DFT results

## SrCa(OH)2Br2 (space group P3m1)
r2SCAN shifted to the HSE06 gap results
long-wavelength limit of the optical refractive index n_∞: 1.73
optical dielectric constant: 2.99
real refractive index (589 nm): 1.76
long-wavelength Δn: 0.014
birefringence value (Δn) at λ = 589 nm: 0.013
Abbe number (ν_d): 41

## Na6InCl8 (space group Fm-3m)
r2SCAN shifted to the HSE06 gap results
long-wavelength limit of the optical refractive index n_∞: 1.82
optical dielectric constant: 3.30
real refractive index (589 nm): 1.66
direct absorption edge (α = 1 μm⁻¹): 1.18 eV
calculated absorption threshold measured from the band-gap energy: 0.31 eV
direct absorption edge (α = 10 μm⁻¹): 1.18 eV